Simulation summary

## CdCl2 (R-3m)
r²SCANh results
remark: the highest of several in any direction
LO(Γ) frequency: 236 1/cm

## ZnAl2O4 spinel (Fd-3m)
HSE06+D3 results
remark: the highest of several
LO(Γ) frequency: 855 1/cm